| crystal | symmetry | system | theory | remark | result |
|---|---|---|---|---|---|
| CaBi2HfO6 | R3 | interstitial H, in the growth that favours it most | r²SCAN with HSE06 band edges | - | formation energy with Fermi level at valence band top (charge +1) -1.44 eV; formation energy with Fermi level at valence band top (charge 0) 1.89 eV; formation energy with Fermi level at valence band top (charge -1) 4.11 eV |
| SrMoN3 | P1, No. 1 | H in an interstitial position, in the growth that favours it most | r²SCAN with HSE06 band edges | - | formation energy with Fermi level at valence band top (charge +1) -0.02 eV; formation energy with Fermi level at valence band top (charge 0) 1.36 eV |
| Sr2In2O5 | C2/m, No. 12 | O self-interstitial, in the growth that favours it most | r²SCAN with HSE06 band edges | - | formation energy with Fermi level at valence band top (charge +1) 1.33 eV; formation energy with Fermi level at valence band top (charge 0) 1.97 eV; formation energy with Fermi level at valence band top (charge -1) 4.04 eV; formation energy with Fermi level at valence band top (charge -2) 6.29 eV |
| magnesia | Fm-3m, No. 225 | H in an interstitial position, in the growth that favours it most | r²SCAN with HSE06 band edges | - | formation energy with Fermi level at valence band top (charge +1) -0.61 eV; formation energy with Fermi level at valence band top (charge 0) 4.68 eV; formation energy with Fermi level at valence band top (charge -1) 9.05 eV |
| LaPS4 | I4_1/acd, No. 142 | Ca-for-La substitution, site 8a at 0 0.25 0.38, in the growth that favours it most | r²SCAN+rVV10 with HSE06 band edges | - | formation energy with Fermi level at valence band top (charge +1) 0.98 eV; formation energy with Fermi level at valence band top (charge 0) 0.98 eV; formation energy with Fermi level at valence band top (charge -1) 1.79 eV |
| praseodymium oxybromide | P4/nmm, No. 129 | Se-for-Br substitution, in the growth that favours it most | r²SCAN+rVV10 with HSE06 band edges | - | formation energy with Fermi level at valence band top (charge +3) -0.09 eV; formation energy with Fermi level at valence band top (charge +2) -0.02 eV; formation energy with Fermi level at valence band top (charge +1) 0.32 eV; formation energy with Fermi level at valence band top (charge 0) 1.14 eV; formation energy with Fermi level at valence band top (charge -1) 2.99 eV |
| Sc3In3ZrSe8 | R-3m, No. 166 | Sc-site vacancy, in the growth that favours it most | r²SCAN+rVV10 with HSE06 band edges | further charges may be stable | formation energy with Fermi level at valence band top (charge 0) 1.10 eV; formation energy with Fermi level at valence band top (charge -1) 1.10 eV; formation energy with Fermi level at valence band top (charge -2) 1.12 eV; formation energy with Fermi level at valence band top (charge -3) 1.15 eV |
| Ba3Nb2O2(PO4)4 | P-1 | C on O's site, site 2i at 0.05 0.19 0.22, in the growth that favours it most | r²SCAN with HSE06 band edges | further charges may be stable | formation energy with Fermi level at valence band top (charge -2) 11.54 eV |
| C12H12CdCl2N2O2 | P-1 | N vacancy, in equilibrium with the phases into which the crystal would decompose | r²SCAN+rVV10 with HSE06 band edges | - | formation energy with Fermi level at valence band top (charge +1) -0.73 eV; formation energy with Fermi level at valence band top (charge 0) 1.08 eV; formation energy with Fermi level at valence band top (charge -1) 5.26 eV |
| LiCa2C3H | P4/mbm, No. 127 | B-for-C substitution, site 2d at 0 0.5 0, in the growth that favours it most | r²SCAN with HSE06 band edges | further charges may be stable | formation energy with Fermi level at valence band top (charge 0) 1.24 eV; formation energy with Fermi level at valence band top (charge -1) 1.33 eV |
| chalcopyrite ZnSiSb2 | - | Sb on the Zn site, in the growth that favours it most | r²SCAN+rVV10 with HSE06 band edges | further charges may be stable | formation energy with Fermi level at valence band top (charge +3) 1.75 eV; formation energy with Fermi level at valence band top (charge +2) 1.57 eV; formation energy with Fermi level at valence band top (charge +1) 1.72 eV; formation energy with Fermi level at valence band top (charge 0) 2.48 eV; formation energy with Fermi level at valence band top (charge -1) 3.06 eV; formation energy with Fermi level at valence band top (charge -2) 4.27 eV |
| CaHfS3 | Pnma | interstitial H, in the growth that favours it most | r²SCAN with HSE06 band edges | - | formation energy with Fermi level at valence band top (charge +1) -0.21 eV; formation energy with Fermi level at valence band top (charge -1) 3.81 eV |
| BiB3O6 | Pca21 | Be on B's site, site 4a at 0.0 0.82 0.08, in the growth that favours it most | r²SCAN with HSE06 band edges | further charges may be stable | formation energy with Fermi level at valence band top (charge +1) 1.57 eV; formation energy with Fermi level at valence band top (charge 0) 1.36 eV; formation energy with Fermi level at valence band top (charge -1) 2.37 eV |
| orthorhombic lanthanum disulfide | - | La-site vacancy, in the growth that favours it most | r²SCAN with HSE06 band edges | further charges may be stable | formation energy with Fermi level at valence band top (charge -2) 3.14 eV; formation energy with Fermi level at valence band top (charge -3) 3.87 eV |
| BaMg2P2 | P-3m1, No. 164 | P self-interstitial, in the growth that favours it most | r²SCAN+rVV10 with HSE06 band edges | further charges may be stable | formation energy with Fermi level at valence band top (charge +3) 0.44 eV; formation energy with Fermi level at valence band top (charge +2) 0.94 eV; formation energy with Fermi level at valence band top (charge +1) 1.41 eV; formation energy with Fermi level at valence band top (charge 0) 2.59 eV; formation energy with Fermi level at valence band top (charge -1) 3.62 eV; formation energy with Fermi level at valence band top (charge -2) 6.17 eV |
| Ba2CaAl2P4 | C2/m, No. 12 | C-for-P substitution, site 4i at 0.21 0 0.17, in the growth that favours it most | r²SCAN+rVV10 with HSE06 band edges | - | formation energy with Fermi level at valence band top (charge 0) 2.39 eV; formation energy with Fermi level at valence band top (charge -1) 2.43 eV |
| beta-gallia | - | P-for-O substitution, site 4i at 0.5 0 0.76, in the growth that favours it most | r²SCAN with HSE06 band edges | further charges may be stable | formation energy with Fermi level at valence band top (charge 0) 3.80 eV; formation energy with Fermi level at valence band top (charge -1) 7.71 eV |
| Ca3Al3NbSi2O14 | P321, No. 150 | F-for-O substitution, site 2d at 1/3 2/3 0.78, in the growth that favours it most | r²SCAN with HSE06 band edges | further charges may be stable | formation energy with Fermi level at valence band top (charge +1) -3.06 eV; formation energy with Fermi level at valence band top (charge 0) 1.29 eV; formation energy with Fermi level at valence band top (charge -1) 7.76 eV |
| Cs2Ni3S4 | P6_3/mmc, No. 194 | Ni-site vacancy, in the growth that favours it most | r²SCAN+rVV10 with HSE06 band edges | further charges may be stable | formation energy with Fermi level at valence band top (charge +2) 0.35 eV; formation energy with Fermi level at valence band top (charge -1) 2.58 eV; formation energy with Fermi level at valence band top (charge -2) 4.54 eV |
| Sr3Ta6Si4O26 | P-62m, No. 189 | Ta-site vacancy, in the growth that favours it most | r²SCAN with HSE06 band edges | further charges may be stable | formation energy with Fermi level at valence band top (charge -3) 14.34 eV; formation energy with Fermi level at valence band top (charge -4) 16.95 eV; formation energy with Fermi level at valence band top (charge -5) 18.71 eV |
| Hg2P2O7·2H2O | P-1, No. 2 | N-for-O substitution, site 2i at 0.12 0.17 0.56, in equilibrium with the phases into which the crystal would decompose | r²SCAN with HSE06 band edges | - | formation energy with Fermi level at valence band top (charge +1) 1.70 eV; formation energy with Fermi level at valence band top (charge -1) 5.61 eV |
| Cu2HgSiSe2S2 | Fmm2, No. 42 | Se-site vacancy, in the growth that favours it most | r²SCAN with HSE06 band edges | - | formation energy with Fermi level at valence band top (charge +2) 1.00 eV; formation energy with Fermi level at valence band top (charge +1) 2.01 eV; formation energy with Fermi level at valence band top (charge 0) 1.12 eV; formation energy with Fermi level at valence band top (charge -1) 2.47 eV; formation energy with Fermi level at valence band top (charge -2) 4.25 eV |
| AGGS | I-4, No. 82 | Mg-for-Ga substitution, in the growth that favours it most | r²SCAN with HSE06 band edges | further charges may be stable | formation energy with Fermi level at valence band top (charge +1) 1.48 eV; formation energy with Fermi level at valence band top (charge 0) 1.35 eV; formation energy with Fermi level at valence band top (charge -1) 1.92 eV |
| Ag2GaAlO4 | P-3m1, No. 164 | H in an interstitial position, in equilibrium with the phases into which the crystal would decompose | r²SCAN with HSE06 band edges | further charges may be stable | formation energy with Fermi level at valence band top (charge +1) 0.49 eV; formation energy with Fermi level at valence band top (charge 0) 2.85 eV; formation energy with Fermi level at valence band top (charge -1) 5.10 eV |
| Ba4La3F17 | P1, No. 1 | Mg-for-La substitution, site 1a at 0.34 0.21 0.91, in the growth that favours it most | r²SCAN with HSE06 band edges | - | formation energy with Fermi level at valence band top (charge +1) 1.77 eV; formation energy with Fermi level at valence band top (charge 0) 2.14 eV; formation energy with Fermi level at valence band top (charge -1) 3.14 eV |
| orthorhombic lanthanum indate | Pnma, No. 62 | Cl-for-O substitution, site 4c at 0.46 0.25 0.61, in the growth that favours it most | r²SCAN with HSE06 band edges | - | formation energy with Fermi level at valence band top (charge +1) -0.37 eV; formation energy with Fermi level at valence band top (charge 0) 3.93 eV; formation energy with Fermi level at valence band top (charge -1) 8.68 eV |
| rhombohedral aluminium carbide | - | Be-for-Al substitution, site 6c at 0 0 0.29, in the growth that favours it most | r²SCAN with HSE06 band edges | - | formation energy with Fermi level at valence band top (charge 0) 2.01 eV; formation energy with Fermi level at valence band top (charge -1) 2.10 eV |
| 2H-tungsten diselenide | - | S-for-Se substitution, in the growth that favours it most | r²SCAN+rVV10 with HSE06 band edges | - | formation energy with Fermi level at valence band top (charge 0) 0.04 eV |
| KCu2NbSe4 | Ama2, No. 40 | Ba-for-K substitution, in the growth that favours it most | r²SCAN+rVV10 with HSE06 band edges | further charges may be stable | formation energy with Fermi level at valence band top (charge +1) -0.60 eV |
| PZT 50/50 | P4mm, No. 99 | Ti on the Zr site, in the growth that favours it most | r²SCAN with HSE06 band edges | further charges may be stable | formation energy with Fermi level at valence band top (charge -1) 3.15 eV; formation energy with Fermi level at valence band top (charge -2) 6.68 eV |
| Hg(NO3)(OH) | P21/c | interstitial Hg, in equilibrium with the phases into which the crystal would decompose | r²SCAN+rVV10 with HSE06 band edges | further charges may be stable | formation energy with Fermi level at valence band top (charge +2) -1.93 eV; formation energy with Fermi level at valence band top (charge 0) 2.19 eV |
| BeAl2SiN4 | I-42m, No. 121 | Al on the Be site, in the growth that favours it most | r²SCAN with HSE06 band edges | - | formation energy with Fermi level at valence band top (charge +1) -3.46 eV; formation energy with Fermi level at valence band top (charge 0) 1.16 eV |